DFT results

When SrAl<sub>4</sub>O<sub>7</sub> (strontium dialuminate) [Pmn2<sub>1</sub>, #31] is calculated with DFT-r2SCAN, the effective mass of electrons along the crystallographic b axis is 0.43 m0, the conduction-band effective mass along a is 0.44 m0 and the c-axis electron effective mass is 0.44 m0.
We ran DFT-HSE06 on the (10-10) surface of ScAl2F9 [P-3m1] (ending in half a plane of F over AlF, 2 F and ScF, from the bulk band edges) and found that its surface electron affinity χ is 3.21 eV.
When Tl2CdGeTe4 [I-42m] (gap: HSE06, wavelength: 589, thickness: 500) is calculated with r²SCAN with independent particles and HSE06's gap, where absorption reaches 1 per μm (remark: 0.44 eV above the gap), the optical absorption edge taken at α = 1 μm⁻¹ is 1.41 eV.
When Cs<sub>2</sub>MoOBr<sub>5</sub> [I4mm, #107] is calculated with DFT-HSE06, the volume per atom is 36.3 Å³/atom.
When LaCuNb<sub>2</sub>O<sub>7</sub>Cl [Pbam, #55] is calculated with r²SCAN+U, the V<sub>zz</sub> at the Cl nucleus is -15.3 ×10²¹ V/m², the Cl-site field-gradient asymmetry parameter is 0.49, the Cl NQCC (absolute value) is 30.3 MHz and the maximum chlorine nuclear quadrupole resonance (NQR) frequency is 15.7 MHz.
We ran DFT-r2SCAN on SrPtPuO<sub>6</sub> [P-31c, #163] and found that its V<sub>zz</sub> at the Sr nucleus is -6.42 ×10²¹ V/m², its Sr-site field-gradient asymmetry parameter is 0.17, its Sr NQCC (absolute value) is 47.4 MHz, its maximum strontium nuclear quadrupole resonance (NQR) frequency is 7.88 MHz, its V<sub>zz</sub> at the O nucleus is 10.8 ×10²¹ V/m² and its O-site field-gradient asymmetry parameter is 0.61.
When NbRuGe [Pnma] is calculated with DFT-r2SCAN, the mean imaginary part of the interband dielectric function from 800 to 2500 nm is 37.
We ran BEEF-vdW on CuSiNS [P6<sub>3</sub>mc, #186] and found that its lowest optical phonon frequency at Γ (imaginary shown as negative) is -154.8 cm-1.